DFT results

SnTe (Pnma) by rev-vdW-DF2 => unit-cell volume (Z = 4) 257.0 Å³
Pd₂HgCoO₄ (C2/m) by DFT-LDA => unit-cell volume (16 atoms) 197.2 Å³
Ag₂TaPO₆ (C2/m) by HSE06 hybrid DFT => unit-cell volume 553.7 Å³, number of atoms in the cell 40, volume per atom 13.84 Å³
CuNbAl₂ (P4/mmm) by r2SCAN meta-GGA => unit-cell volume (4 atoms) 58.96 Å³
ZnIn₂Br₄ (P4₂/mcm) by r2SCAN+rVV10 => unit-cell volume 433.7 Å³, number of atoms in the cell 14
ZnAlAsS (Pmn2₁) by r2SCAN meta-GGA => unit-cell volume (Z = 2) 169.5 Å³
SnGeSb₄Te₄S₄ (Cm) by rev-vdW-DF2 => unit-cell volume (28 atoms) 794.5 Å³
Pb₂HfTiO₆ (P4/mmm) by DFT (PBE) => unit-cell volume 134.3 Å³, number of formula units Z 1, volume per atom 13.43 Å³
Lu3CuSiSe7 (P63) by PET-MAD-S 1.6+D3(BJ) (machine-learned potential) => unit-cell volume 523.1 Å³, number of formula units Z 2
Ca4Cd3AuZn8 (Cm) by MACE-MPA-0 (machine-learned potential) => unit-cell volume (Z = 2) 674.0 Å³
KSr₂O₆I (R3̄) by r2SCAN meta-GGA => unit-cell volume (hexagonal axes, Z = 3) 462.9 Å³, volume per atom 15.43 Å³
Cs₂Sn₂Br₅Cl (Pmc2₁) by HSE06 hybrid DFT => unit-cell volume 756.1 Å³, number of atoms in the cell 20
MgSc₂GeO₆ (P6̄m2) by r2SCAN meta-GGA => unit-cell volume 111.7 Å³, number of atoms in the cell 10
YbPd₂Pt (P4/mmm) by SCAN => unit-cell volume 63.62 Å³, number of formula units Z 1, volume per atom 15.91 Å³
CsScTe₂ (R3̄m) by DFT (PBEsol) => unit-cell volume (hexagonal axes) 413.6 Å³, number of atoms in the cell 12, volume per atom 34.47 Å³
CaRh₂O₄ (Pnma) by r2SCAN meta-GGA => unit-cell volume (Z = 4) 303.2 Å³, volume per atom 10.83 Å³